At the r2SCAN+rVV10 with HSE06 band edges level, Mg replacing Tb in Tb₂SiCl₂ (P-3m1) (optimal growth conditions for forming the defect) shows a formation energy with Fermi level in mid gap of 2.20 eV. At the r2SCAN with HSE06 band edges level, K replacing Ba in WCaBa₂O₆ (I4/m) (optimal growth conditions for forming the defect) shows a formation energy with Fermi level in mid gap of -0.07 eV. According to r2SCAN with HSE06 band edges, a missing F atom in AcSF (P4/nmm) (optimal growth conditions for forming the defect) has a formation energy with Fermi level in mid gap of -0.80 eV. According to r2SCAN with HSE06 band edges, P on Si's site in coesite (SiO2) (C2/c) (site 8f at 0.22 0.41 0.46, in the growth that favours it most) has a formation energy with Fermi level in mid gap of 0.42 eV. At the r2SCAN+rVV10 with HSE06 band edges level, In replacing Cd in CdCu₂GeTe₃S (Cm) (optimal growth conditions for forming the defect) shows a formation energy with Fermi level in mid gap of 0.31 eV. According to r2SCAN with HSE06 band edges, Si replacing Al in cubic spinel Al₂ZnS₄ (optimal growth conditions for forming the defect) has a formation energy with Fermi level in mid gap of 0.65 eV. At the r2SCAN with HSE06 band edges level, N on Se's site in Cu3SbSe3 (Pnma) (site 4c at 0.01 0.25 0.36, in the growth that favours it most) shows a formation energy with Fermi level in mid gap of 2.35 eV. At the r2SCAN with HSE06 band edges level, S replacing N in α-NaFeO2-type HfSrN₂ (optimal growth conditions for forming the defect) shows a formation energy with Fermi level in mid gap of 1.84 eV. According to r2SCAN+rVV10 with HSE06 band edges, interstitial O in orthorhombic inverse perovskite Sr₃SiO (optimal growth conditions for forming the defect) (remark: further charges may be stable) has a formation energy with Fermi level in mid gap of 1.15 eV. At the r2SCAN+rVV10 with HSE06 band edges level, Ga on Ge's site in Ge8Se7S (P-1) (site 2i at 0.35 0.46 0.12, in the growth that favours it most) shows a formation energy with Fermi level in mid gap of 0.92 eV. According to r2SCAN with HSE06 band edges, interstitial Mg in Zn₄MgO₅ (P3m1) (optimal growth conditions for forming the defect) (remark: further charges may be stable) has a formation energy with Fermi level in mid gap of 1.14 eV. At the r2SCAN with HSE06 band edges level, Li on Zn's site in AgZn3GaS5 (P1) (site 1a at 0.01 0.79 0.41, in the growth that favours it most) (remark: further charges may be stable) shows a formation energy with Fermi level in mid gap of -0.16 eV. At the r2SCAN+rVV10 with HSE06 band edges level, a missing As atom in MgBa₂As₂ (Cmc2₁) (Wyckoff position 4a at (0, 0.44, 0.8), chemical potentials most favourable to the defect) shows a formation energy with Fermi level in mid gap of 0.67 eV. At the r2SCAN with HSE06 band edges level, N replacing S in stannite-type ZnCu₂SiS₄ (optimal growth conditions for forming the defect) shows a formation energy with Fermi level in mid gap of 1.91 eV. At the r2SCAN with HSE06 band edges level, F replacing O in WLu₆O₁₂ (R-3) (18f position, fractional coordinates 0.03, 0.22, 0.4, synthesis conditions most favouring the defect) shows a formation energy with Fermi level in mid gap of -0.64 eV. According to r2SCAN+rVV10 with HSE06 band edges, Li replacing Mg in ZnMg₃Se₄ (P-43m) (optimal growth conditions for forming the defect) (remark: further charges may be stable) has a formation energy with Fermi level in mid gap of 0.26 eV. According to r2SCAN+rVV10 with HSE06 band edges, P replacing Si in chalcopyrite CdSiSb₂ (optimal growth conditions for forming the defect) (remark: further charges may be stable) has a formation energy with Fermi level in mid gap of 1.28 eV. According to r2SCAN with HSE06 band edges, B on Ge's site in Al2GeSe (I-42d) (in the growth that favours it most) has a formation energy with Fermi level in mid gap of 0.94 eV. According to r2SCAN+rVV10 with HSE06 band edges, an Ag antisite on the Y site in AgYTe₂ (P-42₁m) (optimal growth conditions for forming the defect) (remark: further charges may be stable) has a formation energy with Fermi level in mid gap of 0.23 eV. At the r2SCAN with HSE06 band edges level, a N antisite on the Ga site in GaLa₂N₃ (C2/c) (chemical potential limit: equilibrium with host decomposition phases) shows a formation energy with Fermi level in mid gap of 4.86 eV. At the r2SCAN with HSE06 band edges level, C replacing N in ScY₅N₆ (C2/m) (Wyckoff position 8j (0.24, 0.34, 0.75), chemical potential limit giving the lowest defect formation energy) shows a formation energy with Fermi level in mid gap of 1.10 eV. At the r2SCAN with HSE06 band edges level, Sb replacing Ge in Ca₄GeP₄ (P4₂/nmc) (optimal growth conditions for forming the defect) (remark: further charges may be stable) shows a formation energy with Fermi level in mid gap of 1.62 eV. According to r2SCAN+rVV10 with HSE06 band edges, a Sb antisite on the Se site in YSbSe₃ (P2₁/m) (Wyckoff site 2e at 0.42, 0.25, 0.34, growth conditions giving the lowest defect formation energy) has a formation energy with Fermi level in mid gap of 1.08 eV. At the r2SCAN with HSE06 band edges level, a H interstitial defect in PdNa₂O₂ (Immm) (optimal growth conditions for forming the defect) shows a formation energy with Fermi level in mid gap of 2.14 eV.